Task: estimate the DFT-r2SCAN result for GaNb₃N (space group Cmcm, No. 63).
Answer: mass per unit volume 8.29 g/cc, E_hull (compound itself excluded from the hull) 8 meV per atom, E_coh 6.19 eV/atom and D(EF) 0.45 per eV per atom

Q: What does r2SCAN+rVV10 give for amorphous Al60La34Ta6 oxide (remark: a learned potential made the glass)?
A: The mass density ρm is 4.800 g/cc, the Young's modulus of elasticity is 100.542 GPa, the average cation coordination is 5.361, the average bond length d_avg is 2.128 angstrom and the formation energy E_f is -3.420 eV/atom.